Calculated properties

Calculations on n-type carriers in calcium pyrosulfate in P-1 with HSE06 with spin–orbit coupling yield a Seebeck coefficient at 300 K (doping 1e+18 per cm³) of -434 μV/K, a Seebeck coefficient at 300 K (doping 1e+19 per cm³) of -242 μV/K and a Seebeck coefficient at 300 K (doping 1e+20 per cm³) of -84 μV/K.

With r2SCAN with spin–orbit coupling, we obtain for p-type transport in strontium indate in Pnma a Seebeck coefficient at 300 K (doping 1e+18 per cm³) of 797 μV/K, a Seebeck coefficient at 300 K (doping 1e+19 per cm³) of 599 μV/K, a Seebeck coefficient at 300 K (doping 1e+20 per cm³) of 401 μV/K and a Seebeck coefficient at 300 K (doping 1e+21 per cm³) of 203 μV/K.

With HSE06 with spin–orbit coupling, we obtain for n-type carriers in PbSr2 in Pnma a Seebeck coefficient at 300 K (doping 1e+19 per cm³) of -60 μV/K and a Seebeck coefficient at 300 K (doping 1e+20 per cm³) of -72 μV/K.

Calculations on p-type transport in CuTe2Br in P21/c with r2SCAN with spin–orbit coupling (remark: The undoped crystal's own electrons and holes change the coefficient by 10 μV/K or more up to 10¹⁸ per cm³ at 600 K and up to 10²⁰ at 900 K, and the second set's often at heavier doping and lower temperature too. Those values, of which some even have their sign reversed, hang on the gap, and on giving electrons and holes the same relaxation time. r2SCAN usually makes a gap too narrow. HSE06 gives these bands a gap of 1.25 eV) yield a Seebeck coefficient at 300 K (doping 1e+18 per cm³) of 671 μV/K, a Seebeck coefficient at 300 K (doping 1e+19 per cm³) of 473 μV/K, a Seebeck coefficient at 300 K (doping 1e+20 per cm³) of 278 μV/K and a Seebeck coefficient at 300 K (doping 1e+21 per cm³) of 102 μV/K.

With HSE06 with spin–orbit coupling, we obtain for n-type carriers in Ag4CaF6 in P1 a Seebeck coefficient at 300 K (doping 1e+18 per cm³) of -420 μV/K, a Seebeck coefficient at 300 K (doping 1e+19 per cm³) of -228 μV/K and a Seebeck coefficient at 300 K (doping 1e+20 per cm³) of -77 μV/K.

Calculations on holes in Cu2SnTe3 in Imm2 with HSE06 with spin–orbit coupling yield a Seebeck coefficient at 300 K (doping 1e+18 per cm³) of -20 μV/K, a Seebeck coefficient at 300 K (doping 1e+19 per cm³) of 19 μV/K, a Seebeck coefficient at 300 K (doping 1e+20 per cm³) of 73 μV/K and a Seebeck coefficient at 300 K (doping 1e+21 per cm³) of 29 μV/K.

Calculations on holes in Ba3Se2S in Immm with r2SCAN with spin–orbit coupling yield a Seebeck coefficient at 300 K (doping 1e+18 per cm³) of 560 μV/K, a Seebeck coefficient at 300 K (doping 1e+19 per cm³) of 364 μV/K, a Seebeck coefficient at 300 K (doping 1e+20 per cm³) of 189 μV/K and a Seebeck coefficient at 300 K (doping 1e+21 per cm³) of 87 μV/K.

With HSE06 with spin–orbit coupling, we obtain for n-type carriers in MgCaBaP2 in Cmc21 a Seebeck coefficient at 300 K (doping 1e+18 per cm³) of -396 μV/K, a Seebeck coefficient at 300 K (doping 1e+19 per cm³) of -206 μV/K, a Seebeck coefficient at 300 K (doping 1e+20 per cm³) of -66 μV/K and a Seebeck coefficient at 300 K (doping 1e+21 per cm³) of -30 μV/K.

With HSE06 with spin–orbit coupling, we obtain for n-type carriers in Li3VO4·8H2O in P1 (remark: The electrons are so heavy that they may hop rather than move in bands, which the calculation assumes) a Seebeck coefficient at 300 K (doping 1e+18 per cm³) of -805 μV/K, a Seebeck coefficient at 300 K (doping 1e+19 per cm³) of -607 μV/K, a Seebeck coefficient at 300 K (doping 1e+20 per cm³) of -408 μV/K and a Seebeck coefficient at 300 K (doping 1e+21 per cm³) of -207 μV/K.

With r2SCAN with spin–orbit coupling, we obtain for n-type carriers in LaSbF8 in P21/m a Seebeck coefficient at 300 K (doping 1e+18 per cm³) of -496 μV/K, a Seebeck coefficient at 300 K (doping 1e+19 per cm³) of -301 μV/K, a Seebeck coefficient at 300 K (doping 1e+20 per cm³) of -126 μV/K and a Seebeck coefficient at 300 K (doping 1e+21 per cm³) of -33 μV/K.

With r2SCAN with spin–orbit coupling, we obtain for n-type carriers in AuSrBaN in Cmcm (remark: The undoped crystal's own electrons and holes change the coefficient by 10 μV/K or more up to 10¹⁸ per cm³ at 300 K, up to 10²⁰ at 600 K and up to 10²⁰ at 900 K, and the second set's often at heavier doping and lower temperature too. Those values hang on the gap, and on giving electrons and holes the same relaxation time. r2SCAN usually makes a gap too narrow) a Seebeck coefficient at 300 K (doping 1e+18 per cm³) of -182 μV/K, a Seebeck coefficient at 300 K (doping 1e+19 per cm³) of -251 μV/K, a Seebeck coefficient at 300 K (doping 1e+20 per cm³) of -108 μV/K and a Seebeck coefficient at 300 K (doping 1e+21 per cm³) of -25 μV/K.

Calculations on n-type carriers in potassium sulphite in P-3m1 with r2SCAN with spin–orbit coupling yield a Seebeck coefficient at 300 K (doping 1e+18 per cm³) of -655 μV/K, a Seebeck coefficient at 300 K (doping 1e+19 per cm³) of -458 μV/K, a Seebeck coefficient at 300 K (doping 1e+20 per cm³) of -267 μV/K and a Seebeck coefficient at 300 K (doping 1e+21 per cm³) of -118 μV/K.

With HSE06 with spin–orbit coupling, we obtain for p-type transport in SnZnCa in P63/mmc a Seebeck coefficient at 300 K (doping 1e+18 per cm³) of -34 μV/K, a Seebeck coefficient at 300 K (doping 1e+19 per cm³) of -33 μV/K, a Seebeck coefficient at 300 K (doping 1e+20 per cm³) of -22 μV/K and a Seebeck coefficient at 300 K (doping 1e+21 per cm³) of 25 μV/K.

Calculations on n-type carriers in AgTlSe in Pnma with r2SCAN with spin–orbit coupling (remark: The undoped crystal's own electrons and holes change the coefficient by 10 μV/K or more up to 10¹⁹ per cm³ at 900 K, and the second set's often at heavier doping and lower temperature too. Those values hang on the gap, and on giving electrons and holes the same relaxation time. r2SCAN usually makes a gap too narrow. HSE06 gives these bands a gap of 0.99 eV) yield a Seebeck coefficient at 300 K (doping 1e+18 per cm³) of -435 μV/K, a Seebeck coefficient at 300 K (doping 1e+19 per cm³) of -248 μV/K, a Seebeck coefficient at 300 K (doping 1e+20 per cm³) of -101 μV/K and a Seebeck coefficient at 300 K (doping 1e+21 per cm³) of -45 μV/K.

With HSE06 with spin–orbit coupling, we obtain for electrons in Mg2ScNbO6 in R3 a Seebeck coefficient at 300 K (doping 1e+18 per cm³) of -763 μV/K, a Seebeck coefficient at 300 K (doping 1e+19 per cm³) of -565 μV/K, a Seebeck coefficient at 300 K (doping 1e+20 per cm³) of -369 μV/K and a Seebeck coefficient at 300 K (doping 1e+21 per cm³) of -185 μV/K.

Calculations on n-type carriers in ThCu2K2S4 in C2/m with r2SCAN with spin–orbit coupling (remark: The undoped crystal's own electrons and holes change the coefficient by 10 μV/K or more up to 10¹⁸ per cm³ at 900 K, and the second set's often at heavier doping and lower temperature too. Those values hang on the gap, and on giving electrons and holes the same relaxation time. r2SCAN usually makes a gap too narrow. HSE06 gives these bands a gap of 1.95 eV) yield a Seebeck coefficient at 300 K (doping 1e+18 per cm³) of -552 μV/K, a Seebeck coefficient at 300 K (doping 1e+19 per cm³) of -355 μV/K, a Seebeck coefficient at 300 K (doping 1e+20 per cm³) of -168 μV/K and a Seebeck coefficient at 300 K (doping 1e+21 per cm³) of -29 μV/K.

Calculations on n-type carriers in chalcopyrite silver aluminium selenide in I-42d with r2SCAN with spin–orbit coupling yield a Seebeck coefficient at 300 K (doping 1e+18 per cm³) of -265 μV/K, a Seebeck coefficient at 300 K (doping 1e+19 per cm³) of -101 μV/K and a Seebeck coefficient at 300 K (doping 1e+20 per cm³) of -27 μV/K.

Calculations on holes in SrZrWO6 in P-31c with r2SCAN with spin–orbit coupling yield a Seebeck coefficient at 300 K (doping 1e+18 per cm³) of 712 μV/K, a Seebeck coefficient at 300 K (doping 1e+19 per cm³) of 514 μV/K, a Seebeck coefficient at 300 K (doping 1e+20 per cm³) of 317 μV/K and a Seebeck coefficient at 300 K (doping 1e+21 per cm³) of 130 μV/K.

With HSE06 with spin–orbit coupling, we obtain for n-type carriers in Sc2Sr2O5 in P4/mmm a Seebeck coefficient at 300 K (doping 1e+18 per cm³) of -459 μV/K, a Seebeck coefficient at 300 K (doping 1e+19 per cm³) of -265 μV/K, a Seebeck coefficient at 300 K (doping 1e+20 per cm³) of -100 μV/K and a Seebeck coefficient at 300 K (doping 1e+21 per cm³) of -24 μV/K.

With r2SCAN with spin–orbit coupling, we obtain for p-type transport in CdI2-type platinum(IV) oxide a Seebeck coefficient at 300 K (doping 1e+18 per cm³) of 761 μV/K, a Seebeck coefficient at 300 K (doping 1e+19 per cm³) of 562 μV/K, a Seebeck coefficient at 300 K (doping 1e+20 per cm³) of 364 μV/K and a Seebeck coefficient at 300 K (doping 1e+21 per cm³) of 167 μV/K.

Calculations on p-type transport in CdCu2GeTe3S in Cm with r2SCAN with spin–orbit coupling (remark: The undoped crystal's own electrons and holes change the coefficient by 10 μV/K or more up to 10¹⁸ per cm³ at 300 K, up to 10¹⁹ at 600 K and up to 10²⁰ at 900 K, and the second set's often at heavier doping and lower temperature too. Those values, of which some even have their sign reversed, hang on the gap, and on giving electrons and holes the same relaxation time. r2SCAN usually makes a gap too narrow. HSE06 gives these bands a gap of 0.66 eV) yield a Seebeck coefficient at 300 K (doping 1e+18 per cm³) of 295 μV/K, a Seebeck coefficient at 300 K (doping 1e+19 per cm³) of 206 μV/K, a Seebeck coefficient at 300 K (doping 1e+20 per cm³) of 93 μV/K and a Seebeck coefficient at 300 K (doping 1e+21 per cm³) of 46 μV/K.

Calculations on n-type carriers in AuBaSeF in Cmme with r2SCAN with spin–orbit coupling yield a Seebeck coefficient at 300 K (doping 1e+18 per cm³) of -451 μV/K, a Seebeck coefficient at 300 K (doping 1e+19 per cm³) of -257 μV/K, a Seebeck coefficient at 300 K (doping 1e+20 per cm³) of -107 μV/K and a Seebeck coefficient at 300 K (doping 1e+21 per cm³) of -40 μV/K.

With HSE06 with spin–orbit coupling, we obtain for holes in AlSe in P63/mmc a Seebeck coefficient at 300 K (doping 1e+18 per cm³) of 514 μV/K, a Seebeck coefficient at 300 K (doping 1e+19 per cm³) of 317 μV/K and a Seebeck coefficient at 300 K (doping 1e+20 per cm³) of 134 μV/K.

Calculations on n-type carriers in BaMg2As2O8 in R-3 with HSE06 with spin–orbit coupling yield a Seebeck coefficient at 300 K (doping 1e+18 per cm³) of -386 μV/K, a Seebeck coefficient at 300 K (doping 1e+19 per cm³) of -197 μV/K and a Seebeck coefficient at 300 K (doping 1e+20 per cm³) of -61 μV/K.